[r2SCAN+rVV10] Ba1 Lu2 Te4 (#62) (remark: without LO-TO splitting): highest phonon wavenumber at q = 0 (without LO–TO splitting) = 162 1/cm